- SiGe (75% Ge)/Si heterojunction, pseudomorphic on Si₀.₂₅Ge₀.₇₅(110): HSE06 with spin–orbit coupling conduction band offset E_c(Si) − E_c(Si₀.₂₅Ge₀.₇₅) -0.466 eV, valence band offset E_v(Si₀.₂₅Ge₀.₇₅) − E_v(Si) 0.432 eV, calculated energy gap of Si₀.₂₅Ge₀.₇₅ 0.943 eV, calculated energy gap of Si 0.909 eV
- LaBTeO5 in Pbca: r2SCAN tellurium 5s occupation number per atom 1.4, tellurium 5s band centre (filled states only, valence band top at zero) -8.08 eV, tellurium 5p occupation number per atom 1.9, tellurium 5p band centre (filled states only, valence band top at zero) -4.04 eV, oxygen 2p occupation number per atom 4.9, oxygen 2p band centre (filled states only, valence band top at zero) -2.43 eV